Simulation summary

According to DFT-HSE06, CuZn2Si4BN8 in #31 has a volume of the conventional unit cell (Z = 2) of 300.2 Å³.
At the DFT-PBEsol level, Mg4Se7O in #146 shows a volume of the conventional unit cell (hexagonal axes, 36 atoms) of 738.4 Å³ and a volume per atom of 20.51 Å³.
According to DFT-r2SCAN, intermetallic Mg2Ag in #139 has a volume of the conventional unit cell of 116.0 Å³, a number of formula units Z of 2 and a volume per atom of 19.34 Å³.
According to DFT-HSE06, intermetallic RuOsAl4 in #22 has a volume of the conventional unit cell (Z = 4) of 328.6 Å³.
According to DFT-r2SCAN, Zn2CdO3 in Cmc21 has a volume of the conventional unit cell (Z = 4) of 314.4 Å³ and a volume per atom of 13.10 Å³.
At the MACE-MPA-0 (machine-learned potential) level, Cu6Te2SSe3 in #156 shows a volume of the conventional unit cell of 255.4 Å³ and a number of atoms in the cell of 12.
According to DFT-r2SCAN, intermetallic MnNiIrGa in #119 has a volume of the conventional unit cell of 103.9 Å³ and a number of atoms in the cell of 8.
At the DFT-PBEsol level, Ga2PAs in #29 shows a volume of the conventional unit cell of 312.5 Å³, a number of formula units Z of 4 and a volume per atom of 19.53 Å³.
According to MACE-MPA-0 (machine-learned potential), gold aluminum oxide (AuAlO2) in #156 has a volume of the conventional unit cell (4 atoms) of 54.48 Å³.
According to DFT-PBE, A15 Mo3Al has a volume of the conventional unit cell of 122.6 Å³, a number of formula units Z of 2 and a volume per atom of 15.33 Å³.
According to DFT-r2SCAN, potassium cadmium vanadium sulfide (K6Cd3V4S16) in #220 has a volume of the conventional unit cell of 3108 Å³ and a number of formula units Z of 4.
According to DFT-PBEsol, Pt7Ge4 in Imm2 has a volume of the conventional unit cell of 352.3 Å³ and a number of formula units Z of 2.
According to r²SCAN+D3(BJ), Y2LuAlS6 in R3 has a volume of the conventional unit cell (hexagonal axes, Z = 3) of 668.1 Å³ and a volume per atom of 22.27 Å³.
According to r²SCAN+rVV10, CrSeI in I41md has a volume of the conventional unit cell (24 atoms) of 620.9 Å³.
According to rev-vdW-DF2, Ge2SbAlSe5 in #156 has a volume of the conventional unit cell (Z = 1) of 210.4 Å³ and a volume per atom of 23.37 Å³.
At the DFT-PBE level, NiAsP4 in #33 shows a volume of the conventional unit cell (24 atoms) of 410.4 Å³.